Calculated properties

* Ge₃In₄O₁₄Si in R3̄m: DFT (r2SCAN) (remark: doubtful: the cell and its end members may not have kept one structure) energy of mixing from In2Si2O7 and In2Ge2O7 in the Fd-3m structure -0.790 meV/atom